## Sr2SbVO6 in P4/mmm, no. 123
MACE-MPA-0 (machine-learned potential) results
volume of the unit cell (10 atoms): 131.6 Å³
volume per atom: 13.16 Å³

## Hf2TiNbGe2 in P-4m2, no. 115
GGA-PBEsol results
volume of the conventional unit cell: 105.0 Å³
number of formula units Z: 1
volume per atom: 17.49 Å³

## Nb7Sn in I4/mmm, no. 139
rev-vdW-DF2 results
volume of the conventional unit cell: 298.2 Å³
number of atoms in the cell: 16

## RaMgBiH in P3m1, no. 156
HSE results
volume of the unit cell: 113.1 Å³
number of formula units Z: 1

## PdPt3Se4 in Cmmm
r²SCAN+rVV10 results
cell volume V (Z = 2): 342.4 Å³
volume per atom: 21.40 Å³

## alpha-quartz silica in P3_221, no. 154
GGA-PBEsol results
volume of the unit cell (Z = 3): 115.4 Å³
volume per atom: 12.82 Å³

## Tl2PbBr4 in C2/m, no. 12
PET-MAD-S 1.6 (machine-learned potential) results
unit cell volume (14 atoms): 513.1 Å³

## Rb2HgF8 in C2/m, no. 12
r²SCAN results
unit cell volume: 407.4 Å³
number of formula units Z: 2

## Al3P2As in Imm2
PET-OMAD-S (machine-learned potential) results
volume of the conventional unit cell (Z = 2): 254.7 Å³

## In2Ga2AsSb3 in Cm, no. 8
r²SCAN results
unit cell volume: 484.5 Å³
number of formula units Z: 2

## BeCu2GeSe3S in Cm
SOGGA results
cell volume V (16 atoms): 302.6 Å³
volume per atom: 18.92 Å³

## Ta2V2CrRh in P2/m
r²SCAN results
cell volume (Z = 1): 88.11 Å³

## Ta2MoC2 in P6_3/mmc, no. 194
r²SCAN results
cell volume V (Z = 2): 123.2 Å³

## ZrAlMoN3 in I4mm
PET-OMAD-S (machine-learned potential) results
cell volume V: 120.9 Å³
number of formula units Z: 2

## Na3NiH5 in P4/nmm, no. 129
r²SCAN results
unit cell volume: 196.0 Å³
number of atoms in the cell: 18

## Ti4VN4 in I4/m
r²SCAN results
volume of the conventional unit cell: 185.4 Å³
number of formula units Z: 2
volume per atom: 10.30 Å³